DFT results

At the r²SCAN level, ZnVTeO6 (space group C2/c) shows an energy above the convex hull of 87 meV per atom, an atomization energy per atom of 4.50 eV per atom, a density ρ of 5.71 g/cm^3 and a spin-orbit-corrected formation energy per atom of -1.668 eV per atom.
According to evGW0@r2SCAN, Al3Ga3In2P8 (space group P3m1) has a calculated bandgap of 2.02 eV.
At the r2SCAN+rVV10 level, Bi6SnCa2 (space group C2/m) (remark: metallic, and in good metals electrons carry most of the heat) shows a B/G of 2.25, a P-wave velocity V_P of 2.61 km/s, a shear wave velocity of 1.38 km/s, an average speed of sound of 1.54 km/s, a Debye temperature θ_D of 146 K and a κ_min of 0.30 W/m-K.
According to r2SCAN+U, Na2MnCO7P (space group P2_1/m) has an average QTAIM charge of Na of 0.90 e, an average QTAIM charge of Mn of 1.88 e, an average QTAIM charge of C of 2.39 e, an average QTAIM charge of P of 3.87 e and an average QTAIM charge of O of -1.42 e.
According to r²SCAN, MgTi3N (space group Pm-3m) has a phonon free energy at 50 K of 54 meV per atom, a phonon free energy at 100 K of 53 meV per atom, a phonon free energy at 200 K of 43 meV per atom, a phonon free energy at 298 K of 25 meV per atom, a phonon free energy at 600 K of -70 meV per atom and a phonon free energy at 1000 K of -254 meV per atom.
According to HSE06, Nb5Ba6S17 (space group P1) has a magnitude of the largest Nb magnetic moment within atomic spheres of 0.26 Bohr magnetons.
At the MACE-MPA-0 (machine-learned potential) level, RhSb (space group P6_3/mmc) shows a softest optical mode frequency at q = 0 (negative if unstable) of 102.9 cm^-1.
At the r2SCAN+SOC level, NiCrSrAs2 (space group I-4m2) shows a spin magnetization of 0.24 T.